First-principles data

At the DFT-PBE level, P substituting for C (site 1 of 3) in 6H-SiC in P63mc (1 in 24) (remark: doubtful) shows a cell spin magnetic moment of 0.368 μ_B and a maximum local spin moment of 0.051 μ_B.
According to DFT-PBE, a neutral vacant Sc site in ScAlO3 in No. 161 (periodic cell with 40 atoms) has a cell spin magnetic moment of 3 μ_B and a maximum local spin moment of 0.399 μ_B.
According to DFT-PBE, neutral antisite Cd on the Sn sublattice in CdSnF6 in No. 148 (32-atom supercell at +1.2% (0001) epitaxial strain) (remark: doubtful) has a cell spin magnetic moment of 1.999 μ_B.
At the WC level, a neutral Ba vacancy in tetragonal BaTiO3 in P4mm (40-atom cell) (remark: doubtful: the moment doesn't fit the electron count, so bands are partly filled on this k-mesh) shows a cell spin magnetic moment of 1.77 μ_B and a maximum local spin moment of 0.104 μ_B.